Calculated properties

## ZnInGeN$_3$ (Cc)
r2SCAN meta-GGA results
unit-cell volume: 303.4 Å³
number of atoms in the cell: 24
volume per atom: 12.64 Å³

## RbS (P6$_3$/mmc)
r2SCAN+rVV10 results
unit-cell volume: 259.8 Å³
number of atoms in the cell: 8

## Ga$_4$AlSbAs$_4$ (I$\bar{4}$m2)
r2SCAN+D3(BJ) results
conventional cell volume: 472.5 Å³
number of formula units Z: 2

## GaP (I$\bar{4}$m2)
DFT (PBE) results
volume of the unit cell: 66.87 Å³
number of atoms in the cell: 4

## K$_2$VMnF$_6$ (Fm$\bar{3}$m)
PBEsol+U results
volume of the conventional unit cell: 580.3 Å³
number of formula units Z: 4

## half-Heusler TiIrSb (F-43m)
PET-OMAD-S (machine-learned potential) results
volume of the unit cell (12 atoms): 229.1 Å³
volume per atom: 19.09 Å³

## La$_6$IrO$_{12}$ (R$\bar{3}$)
r2SCAN meta-GGA results
cell volume (hexagonal axes, Z = 3): 912.2 Å³

## Na$_2$CeScSe$_4$ (P2/m)
r2SCAN+rVV10 results
volume of the conventional unit cell: 200.6 Å³
number of atoms in the cell: 8

## MgZn$_3$O$_4$ (Amm2)
PET-MAD-S 1.6+D3(BJ) (machine-learned potential) results
unit-cell volume (16 atoms): 186.8 Å³

## Mg(NH2)F (Pmm2)
r2SCAN meta-GGA results
volume of the conventional unit cell: 49.55 Å³
number of atoms in the cell: 5

## AgZn$_2$AlO$_4$ (Fmm2)
DFT (PBEsol) results
remark: doubtful: it relaxed to a cell whose proportions differ from the given one's by over 8%
cell volume: 386.7 Å³
number of atoms in the cell: 32

## AlB2-type TaB$_2$
DFT (PBE) results
volume of the unit cell: 27.71 Å³
number of formula units Z: 1

## HfZrSn$_2$S$_8$ (C2/m)
r2SCAN+D3(BJ) results
volume of the conventional unit cell (24 atoms): 551.2 Å³

## Cu$_2$Ga$_4$As$_2$Se$_3$S (C2)
r2SCAN+D3(BJ) results
unit cell volume: 509.7 Å³
number of formula units Z: 2

## Zr$_4$N$_3$O (Cmmm)
AM05 results
unit cell volume: 189.9 Å³
number of atoms in the cell: 16

## UNi2In (Fm-3m)
HSE06 hybrid DFT results
remark: doubtful: the cells may be in different spin or electronic states, so their differences needn't come from the stated change
conventional cell volume (Z = 4): 262.1 Å³
volume per atom: 16.38 Å³